Simulation summary

Task: estimate the r²SCAN+rVV10 result for Ag(C$_{6}$H$_{6}$N$_{4}$)(PF$_{6}$) (P$\bar{1}$).
Answer: convex hull distance ΔE$_{hull}$ 193 meV atom⁻¹, cohesive energy of the solid 4.66 eV/atom and density 2.54 g/cm³

Task: estimate the r²SCAN+rVV10 result for C$_{12}$H$_{11}$Br$_{2}$NO$_{2}$ (P$\bar{1}$).
Answer: convex hull distance ΔE$_{hull}$ 248 meV atom⁻¹, cohesive energy of the solid 4.87 eV/atom and density 2.05 g/cm³

Q: What does r²SCAN give for AuInGeSe3 (Cmcm)?
A: The convex hull distance ΔE$_{hull}$ is 101 meV atom⁻¹, the cohesive energy of the solid is 3.21 eV/atom, the density is 7.12 g/cm³ and the spin-orbit-corrected formation energy per atom is -0.325 eV/atom.

Task: estimate the r²SCAN+rVV10 result for AlPS$_{4}$ (P$\bar{1}$).
Answer: convex hull distance ΔE$_{hull}$ 53 meV atom⁻¹, cohesive energy of the solid 3.90 eV/atom and density 2.35 g/cm³